DFT results

| Crystal | Symmetry | Case | Theory | Surface ionization potential [eV] |
|---|---|---|---|---|
| HfSn2Se4(0001) surface | R-3m | - | r2SCAN+rVV10 | 5.96 |
| In2Se3(10-12) surface | P-3m1 | top layer Se, then In, from the bulk band edges | HSE06 | 6.04 |